{"formula": "NaNO3", "sg": "R3m", "xc": "PBE", "unit cell volume (hexagonal axes) [Å³]": 195.4, "number of atoms in the cell": 15, "volume per atom [Å³]": 13.03}
{"formula": "CsFe2OCl5", "sg": "P4/mmm", "xc": "r2SCAN+U+rVV10", "conventional cell volume [Å³]": 209.2, "number of atoms in the cell": 9}
{"formula": "Li2GaMnSe4", "sg": "P2/m", "xc": "PET-OMat-S (machine-learned potential)", "unit-cell volume [Å³]": 154.7, "number of atoms in the cell": 8, "volume per atom [Å³]": 19.34}
{"formula": "TiFeCoGa", "sg": "F-43m", "xc": "r2SCAN", "unit-cell volume (16 atoms) [Å³]": 190.9, "volume per atom [Å³]": 11.93}
{"formula": "Ca4AsSe2Cl", "sg": "I4/mmm", "xc": "vdW-DF", "volume of the unit cell [Å³]": 442.1, "number of formula units Z": 2}
{"formula": "NaTa4Ni20Cu4Te4", "sg": "I4/mmm", "xc": "r2SCAN+rVV10", "unit-cell volume (Z = 2) [Å³]": 922.0, "volume per atom [Å³]": 13.97}
{"formula": "Pr2MgAg3Au4", "sg": "R-3m", "xc": "r2SCAN", "cell volume (hexagonal axes, Z = 3) [Å³]": 647.1}
{"formula": "Ru3NiGa4", "sg": "R-3m", "xc": "SevenNet-l3i5 (machine-learned potential)", "unit cell volume (hexagonal axes, 24 atoms) [Å³]": 325.7}